DFT results

- InRh$_3$La$_2$As$_4$ in P$\bar{4}$m2: DFT-r2SCAN ratio of absorption cross-section to particle volume for a small sphere suspended in water at wavelengths of 400 to 700 nm 15 μm²/μm³, ratio of absorption cross-section to particle volume for a small sphere suspended in water at wavelengths of 700 to 1350 nm 6.7 μm²/μm³
- Al$_5$Ru$_6$As in Immm: DFT-r2SCAN ratio of absorption cross-section to particle volume for a small sphere suspended in water at wavelengths of 400 to 700 nm 14 μm²/μm³, ratio of absorption cross-section to particle volume for a small sphere suspended in water at wavelengths of 700 to 1350 nm 13 μm²/μm³
- InZnIrCa in C2/m: DFT-r2SCAN ratio of absorption cross-section to particle volume for a small sphere suspended in water at wavelengths of 400 to 700 nm 19 μm²/μm³, ratio of absorption cross-section to particle volume for a small sphere suspended in water at wavelengths of 700 to 1350 nm 6.1 μm²/μm³
- GaPtZr in P$\bar{6}$2m: DFT-r2SCAN ratio of absorption cross-section to particle volume for a small sphere suspended in water at wavelengths of 400 to 700 nm 11 μm²/μm³, ratio of absorption cross-section to particle volume for a small sphere suspended in water at wavelengths of 700 to 1350 nm 4.1 μm²/μm³
- Pd$_2$NiLa$_3$ in P2$_1$/m: DFT-r2SCAN ratio of absorption cross-section to particle volume for a small sphere suspended in water at wavelengths of 400 to 700 nm 18 μm²/μm³, ratio of absorption cross-section to particle volume for a small sphere suspended in water at wavelengths of 700 to 1350 nm 5.9 μm²/μm³
- FeBaF$_6$ in R$\bar{3}$m: r²SCAN+U ratio of absorption cross-section to particle volume for a small sphere suspended in water at wavelengths of 400 to 700 nm 6.3 μm²/μm³, ratio of absorption cross-section to particle volume for a small sphere suspended in water at wavelengths of 700 to 1350 nm 1.2 μm²/μm³
- Ir$_4$CaSr in F$\bar{4}$3m: DFT-r2SCAN ratio of absorption cross-section to particle volume for a small sphere suspended in water at wavelengths of 400 to 700 nm 11 μm²/μm³, ratio of absorption cross-section to particle volume for a small sphere suspended in water at wavelengths of 700 to 1350 nm 2.3 μm²/μm³
- Zr6MnSi2 in P-62m: DFT-r2SCAN ratio of absorption cross-section to particle volume for a small sphere suspended in water at wavelengths of 400 to 700 nm 15 μm²/μm³, ratio of absorption cross-section to particle volume for a small sphere suspended in water at wavelengths of 700 to 1350 nm 4.8 μm²/μm³
- GaBa in R$\bar{3}$m: r²SCAN+rVV10 ratio of absorption cross-section to particle volume for a small sphere suspended in water at wavelengths of 400 to 700 nm 25 μm²/μm³, ratio of absorption cross-section to particle volume for a small sphere suspended in water at wavelengths of 700 to 1350 nm 7.8 μm²/μm³
- Cr$_2$Ta in P6$_3$/mmc: DFT-r2SCAN ratio of absorption cross-section to particle volume for a small sphere suspended in water at wavelengths of 400 to 700 nm 7.5 μm²/μm³, ratio of absorption cross-section to particle volume for a small sphere suspended in water at wavelengths of 700 to 1350 nm 3.1 μm²/μm³
- IrLa$_2$B$_{10}$ in Pbam: DFT-r2SCAN ratio of absorption cross-section to particle volume for a small sphere suspended in water at wavelengths of 400 to 700 nm 12 μm²/μm³, ratio of absorption cross-section to particle volume for a small sphere suspended in water at wavelengths of 700 to 1350 nm 6.8 μm²/μm³
- D022 Ga$_3$Ta: DFT-r2SCAN ratio of absorption cross-section to particle volume for a small sphere suspended in water at wavelengths of 400 to 700 nm 4.9 μm²/μm³, ratio of absorption cross-section to particle volume for a small sphere suspended in water at wavelengths of 700 to 1350 nm 1.7 μm²/μm³